First-principles data

Within HSE06, Zn6AuPdIr4 (space group #139) is found to have a volume of 14 Å³/atom.

Within SCAN+rVV10, Rh5Mg (space group #155) (at 12 GPa) is found to have a volume of 13 Å³/atom.

Al3P2As (space group #156) (at 4 GPa) was studied in GFN1-xTB (tight binding), where its volume equals 20 Å³/atom.

Within r2SCAN, InTi3B (space group #221) is found to have a volume of 16 Å³/atom.

Within PBEsol0, Au4Mg2Se5S3 (space group #1) is found to have a volume of 20 Å³/atom.

PtPd3La2Si4 (space group #115) was studied in r2SCAN, where its volume equals 18 Å³/atom.

Zn4Sr (space group #63) was studied in r2SCAN, where its volume equals 20 Å³/atom.

Within PBEsol0+SOC, Al4GeHfO10 (space group #38) (at 5 GPa) is found to have a volume of 10 Å³/atom.

SrI3 (space group #2) was studied in r²SCAN+rVV10, where its volume equals 43 Å³/atom.

Within r2SCAN, Au6Ba12N (space group #148) is found to have a volume of 41 Å³/atom.

Al18GaIn17P36 (space group #6) was studied in r²SCANh, where its volume equals 23 Å³/atom.

Within r²SCAN+U, CsTl2CeF6 (space group P21/c) is found to have a volume of 23 Å³/atom.

Within mBEEF, NbTaGa2O8 (space group #3) is found to have a volume of 11 Å³/atom.

Within HISS, Al4Cu5Ni (space group #156) (remark: doubtful) is found to have a volume of 13 Å³/atom.

AlTi15O32 (space group C2) was studied in r²SCAN+U, where its volume equals 11 Å³/atom.

Within HSE06, PtNbGe (space group #62) is found to have a volume of 16 Å³/atom.